{"formula": "In2AsP", "sg": "P-4m2, no. 115", "xc": "DD-r2SCANH with spin-orbit coupling", "calculated bandgap [eV]": 0.82}
{"formula": "CsRb2TaTe4", "sg": "Pnma, no. 62", "xc": "HSE06", "calculated bandgap [eV]": 2.21}
{"formula": "In6MoO12", "sg": "R-3, no. 148", "xc": "HSE06", "calculated bandgap [eV]": 3.67}
{"formula": "double perovskite Cs2LiLuCl6", "xc": "HSE06", "calculated bandgap [eV]": 6.72}
{"formula": "Na2MnP2O7", "sg": "P-1, no. 2", "xc": "HSE06", "calculated bandgap [eV]": 5.27}
{"formula": "V3MoS6", "sg": "P6322, no. 182", "xc": "r2SCAN", "calculated bandgap [eV]": 0.00}
{"formula": "NiWSe4", "sg": "P2/c, no. 13", "xc": "r2SCAN", "calculated bandgap [eV]": 0.00}
{"formula": "MgBeSe2", "sg": "Cm, no. 8", "xc": "HSE06", "calculated bandgap [eV]": 3.75}
{"formula": "BaCo3V2O8(OH)2", "sg": "R-3m, no. 166", "xc": "HSE06", "calculated bandgap [eV]": 3.82}
{"formula": "Sr2BiGaO6", "sg": "P21/c, no. 14", "xc": "HSE06", "calculated bandgap [eV]": 1.97}
{"formula": "SrMgTe2", "sg": "Pnma", "xc": "r2SCAN+rVV10", "calculated bandgap [eV]": 2.40}
{"formula": "NaTaOCl4", "sg": "C2", "case": "-1.6% biaxial strain in the (100) plane", "xc": "rVV10", "calculated bandgap [eV]": 2.66}
{"formula": "Li12InAl3Sb8", "sg": "P-4, no. 81", "xc": "HSE06 with spin-orbit coupling", "calculated bandgap [eV]": 1.31}
{"formula": "SrCu4As2", "sg": "R-3m, no. 166", "xc": "r2SCAN", "calculated bandgap [eV]": 0.00}
{"formula": "Cs3KMg2Cl8", "sg": "P-3m1", "xc": "r2SCAN+rVV10", "calculated bandgap [eV]": 5.70}
{"formula": "Cr2SiMoC4", "sg": "P3m1, no. 156", "case": "fixed Ti2SiMoC4 cell", "xc": "HSE06", "calculated bandgap [eV]": 0.00}
{"formula": "ZnAs2Te", "sg": "R3m, no. 160", "case": "(0001) in-plane biaxial strain of +1%", "xc": "LC-ωPBE", "remark": "doubtful: the step to a band edge, which was taken from another method's bands, may not hold here", "calculated bandgap [eV]": 4.66}
{"formula": "CeP2S6", "sg": "P42/m", "xc": "HSE06", "calculated bandgap [eV]": 1.73}
{"formula": "CdZnGe2Bi4", "sg": "I-4", "case": "-3% biaxial strain in the (001) plane", "xc": "r2SCAN", "calculated bandgap [eV]": 0.00}
{"formula": "Ti3Cu4Ge2", "sg": "P-62m", "xc": "HSE12s", "calculated bandgap [eV]": 0.00}
{"formula": "Al5AsSb4", "sg": "R3m, no. 160", "case": "(0001) in-plane biaxial strain of -0.8%", "xc": "HSE06", "calculated bandgap [eV]": 1.11}
{"formula": "Ta2Se3", "sg": "P21/m, no. 11", "case": "(100) in-plane biaxial strain of +0.75%", "xc": "r2SCAN", "calculated bandgap [eV]": 0.00}
{"formula": "Hf3Ir3GaGe2", "sg": "P-62m", "xc": "r2SCAN", "calculated bandgap [eV]": 0.00}
{"formula": "CuP2O6", "sg": "C2/c, no. 15", "xc": "HSE06", "calculated bandgap [eV]": 4.61}